Na<sub>2</sub>Bi<sub>4</sub>O<sub>7</sub> [P-1] was studied in r2SCAN+rVV10, where its E<sub>form</sub> equals -1.3 eV/atom.

Ti3Rh4Au [R-3m] was studied in r²SCAN, where its interband part of Im ε(ω) at a photon energy of 3 eV equals 28 and its interband part of Im ε(ω) at a photon energy of 5 eV equals 9.4.

YPtSi [Pnma] was studied in r²SCAN, where its crystal density equals 9.28 g/cm^3, its ΔE vs. competing phases equals 8 meV/atom, its cohesive energy per atom equals 6.10 eV/atom and its total DOS at the Fermi energy equals 0.40 per eV per atom.

InCrSbO<sub>6</sub> [P4<sub>2</sub>nm] (T = 600 K) was studied in r2SCAN+U, where its median mean free path of heat-carrying phonons equals 19 nm, its thermal-conductivity-weighted median phonon group velocity equals 3.5 km/s and its median τ of heat-carrying phonons equals 4.9 ps.